First-principles data

Q: What does PBE+D3(BJ) give for GaAlP2 (P3m1)?
A: The volume of the unit cell is 80.86 Å³ and the number of formula units Z is 1.

Q: What does PBEsol+D3(BJ) give for InGaTeS2 (Cmc2_1)?
A: The volume of the unit cell (20 atoms) is 472.8 Å³.

Task: estimate the GFN1-xTB (tight binding) result for WMo3S8 (Cmcm) (remark: doubtful: it relaxed to a cell whose proportions differ from the given one's by over 8%).
Answer: volume of the unit cell 843.5 Å³ and number of atoms in the cell 48

Task: estimate the rev-vdW-DF2 result for GeCl2 (Pnnm).
Answer: volume of the unit cell 153.8 Å³ and number of atoms in the cell 6

Task: estimate the HSE result for Ag4LiI5 (R-3m).
Answer: volume of the unit cell (hexagonal axes, Z = 3) 863.2 Å³

Task: estimate the r²SCAN+rVV10 result for ScMnAsO (P4/nmm).
Answer: volume of the unit cell (8 atoms) 152.5 Å³ and volume per atom 19.06 Å³

Q: What does SevenNet-0 (machine-learned potential) give for InGaTe3 (P63/mmc)?
A: The volume of the unit cell is 329.8 Å³ and the number of atoms in the cell is 10.

Task: estimate the DFT-LDA result for BaBiO2Cl (Cmcm).
Answer: volume of the unit cell (Z = 4) 408.5 Å³ and volume per atom 20.42 Å³

Q: What does PET-MAD-S 1.6+D3(BJ) (machine-learned potential) give for Hg2SnSiP4 (Fmm2)?
A: The volume of the unit cell is 730.4 Å³ and the number of formula units Z is 4.

Q: What does r²SCAN give for CaNi2Zn3 (P6/mmm)?
A: The volume of the unit cell is 276.7 Å³ and the number of formula units Z is 3.

Task: estimate the SevenNet-0 (machine-learned potential) result for MgLa2O4 (I4/mmm).
Answer: volume of the unit cell (14 atoms) 193.8 Å³ and volume per atom 13.84 Å³

Task: estimate the SevenNet-l3i5+D3(BJ) (machine-learned potential) result for KAgF6 (R-3m).
Answer: volume of the unit cell (hexagonal axes, 24 atoms) 360.7 Å³ and volume per atom 15.03 Å³

Task: estimate the r²SCAN result for GeSi2O6 (C2).
Answer: volume of the unit cell 232.4 Å³ and number of formula units Z 2

Task: estimate the r²SCAN result for Pb2NiPaS5 (Cmc2_1).
Answer: volume of the unit cell (Z = 4) 854.6 Å³

Q: What does GGA-PBEsol give for TlAuI2 (C2/m)?
A: The volume of the unit cell (Z = 2) is 311.9 Å³.

Q: What does r²SCAN+rVV10 give for Ni3Pd (R-3m)?
A: The volume of the unit cell (hexagonal axes, Z = 3) is 141.1 Å³.

Task: estimate the SCAN+rVV10 result for BaPdCuGa (R3m).
Answer: volume of the unit cell (hexagonal axes) 273.0 Å³, number of atoms in the cell 12 and volume per atom 22.75 Å³

Q: What does GGA-PBEsol give for Ca2ScNbO6 (P4/mmm)?
A: The volume of the unit cell is 127.7 Å³ and the number of formula units Z is 1.

Task: estimate the GGA-PBE result for HfZrTi2N4 (Pmmm).
Answer: volume of the unit cell 87.17 Å³, number of formula units Z 1 and volume per atom 10.90 Å³

Task: estimate the HSE result for YSc(BO3)2 (R-3).
Answer: volume of the unit cell (hexagonal axes) 327.0 Å³ and number of formula units Z 3

Task: estimate the GGA-PBEsol result for InAl4PSb4 (I-4).
Answer: volume of the unit cell 559.7 Å³ and number of formula units Z 2

Q: What does WC give for MgZnO2 (R3m)?
A: The volume of the unit cell (hexagonal axes) is 143.6 Å³ and the number of formula units Z is 3.

Q: What does GGA-PBEsol give for Mg5Co (P4/mmm)?
A: The volume of the unit cell is 114.3 Å³, the number of formula units Z is 1 and the volume per atom is 19.05 Å³.

Q: What does PET-OMat-S (machine-learned potential) give for Al3P2As (P3m1)?
A: The volume of the unit cell (6 atoms) is 130.4 Å³ and the volume per atom is 21.73 Å³.

Task: estimate the r²SCAN+U result for AcVO3 (Imma).
Answer: volume of the unit cell 252.4 Å³, number of atoms in the cell 20 and volume per atom 12.62 Å³

Task: estimate the GGA-PBEsol result for Sr2OsBiO6 (R-3).
Answer: volume of the unit cell (hexagonal axes) 431.5 Å³ and number of atoms in the cell 30

Q: What does r²SCAN give for Pd3Sb2S2 (C2/m)?
A: The volume of the unit cell (Z = 4) is 569.5 Å³.

Q: What does GGA-PBE give for TmNi8P5 (Pmmn)?
A: The volume of the unit cell is 347.5 Å³, the number of formula units Z is 2 and the volume per atom is 12.41 Å³.

Q: What does GGA-PBEsol give for MgHf2O5 (Cmcm)?
A: The volume of the unit cell (Z = 4) is 418.1 Å³.

Task: estimate the HSE result for Pd.
Answer: volume of the unit cell 59.57 Å³ and number of atoms in the cell 4

Q: What does SevenNet-l3i5 (machine-learned potential) give for CrRh6Pt (P4/mmm)?
A: The volume of the unit cell (Z = 1) is 113.3 Å³.

Q: What does PET-MAD-S 1.6 (machine-learned potential) give for RaHg2P2 (P-3m1)?
A: The volume of the unit cell is 137.2 Å³ and the number of atoms in the cell is 5.